Simulation summary

With PBEsol, we obtain for ZrNbN (space group P4/nmm) a net magnetic moment of 0.00 μB per formula unit.
Calculations on Y2CoZn (space group P4/mmm, no. 123) with r2SCAN yield a net magnetic moment of 0.00 μB per formula unit.
With r2SCAN, we obtain for Cu5O4F (space group P21/m, no. 11) a net magnetic moment of 0.00 μB per formula unit.
Calculations on Sc2CoRh (space group Fm-3m, no. 225) with r2SCAN yield a net magnetic moment of 0.00 μB per formula unit.
With HSE06, we obtain for delafossite YCuO2 (space group R-3m) a net magnetic moment of 0.00 μB per formula unit.
With r2SCAN+rVV10, we obtain for VSbF8 (space group P1, no. 1) a net magnetic moment of 0.00 μB per formula unit.
Calculations on Cd2SiS4 (space group I-42m) with r2SCAN yield a net magnetic moment of 0.00 μB per formula unit.
With r2SCAN, we obtain for Cr5Sn (space group C2/m, no. 12) a net magnetic moment of 0.00 μB per formula unit.
With PBE+U, we obtain for Li2MnNiO3 (space group P212121, no. 19) a net magnetic moment of 0.00 μB per formula unit.
With r2SCAN+U, we obtain for LiNi2AtO6 (space group R3, no. 146) a net magnetic moment of 0.00 μB per formula unit.
With r2SCAN, we obtain for NaBe2B (space group Fm-3m, no. 225) a net magnetic moment of 0.00 μB per formula unit.
Calculations on LuWB4 (space group Pbam) with r2SCAN yield a net magnetic moment of 0.00 μB per formula unit.
With r2SCAN, we obtain for Pd2ZrIn (space group Fm-3m) a net magnetic moment of 0.00 μB per formula unit.
With r2SCAN+U+rVV10, we obtain for CoSnWO6 (space group P2, no. 3) a net magnetic moment of 0.00 μB per formula unit.
Calculations on CdMnSi (space group P4/nmm, no. 129) with r2SCAN+rVV10 yield a net magnetic moment of 0.00 μB per formula unit.
With r2SCAN, we obtain for Al6Am4PoO12 (space group I-43m, no. 217) a net magnetic moment of 27.99 μB per formula unit.